formula  symmetry  theory  result
hcp Y  -  revTPSS  volume of the conventional unit cell (2 atoms) 64.58 Å³; volume per atom 32.29 Å³
Pt₃Au  No. 65  LDA  volume of the conventional unit cell 121.8 Å³; number of formula units Z 2
CrFe2  I4/mmm  r²SCAN  volume of the conventional unit cell 70.56 Å³; number of atoms in the cell 6
FrCu₃S₂  No. 164  HSE  volume of the conventional unit cell (6 atoms) 179.1 Å³; volume per atom 29.86 Å³
PdGa₂S₄  No. 12  LDA  volume of the conventional unit cell (14 atoms) 273.3 Å³
AuCu₂I₃  No. 156  LDA  volume of the conventional unit cell 325.7 Å³; number of formula units Z 2
Li₂CuBi  No. 225  GGA-PBE  volume of the conventional unit cell 278.9 Å³; number of atoms in the cell 16
Zn₃N₂  No. 12  MACE-MPA-0 (machine-learned potential)  volume of the conventional unit cell (30 atoms) 344.4 Å³
Ru₇Rh  No. 38  GFN1-xTB (tight binding)  volume of the conventional unit cell (16 atoms) 225.6 Å³; volume per atom 14.10 Å³
calcite-type ScBO₃  No. 167  r²SCAN  volume of the conventional unit cell (hexagonal axes) 300.6 Å³; number of atoms in the cell 30
hexagonal MnNiGe  No. 194  GGA-PBE  volume of the conventional unit cell 76.00 Å³; number of formula units Z 2
HfCo₄Ga₃  No. 123  LDA  volume of the conventional unit cell (Z = 1) 96.35 Å³
Ga₃AlAs₄  No. 6  GGA-PBEsol  volume of the conventional unit cell 182.1 Å³; number of formula units Z 1
Nb₄ZnGaC₂  No. 187  GGA-PBEsol  volume of the conventional unit cell 113.9 Å³; number of formula units Z 1; volume per atom 14.24 Å³
BaRh₃In₂  No. 191  r²SCAN  volume of the conventional unit cell (Z = 1) 126.1 Å³
LaMgNiN₃  No. 11  r²SCAN  volume of the conventional unit cell 185.2 Å³; number of atoms in the cell 12